DFT results

CuPt-ordered GaAlAs2 [R3m] | TASK | TASK-calculated energy separation between the lowest direct gap and the fundamental gap 0.00 eV
InAl2P3 [Cc] | TASK | TASK-calculated energy separation between the lowest direct gap and the fundamental gap 0.20 eV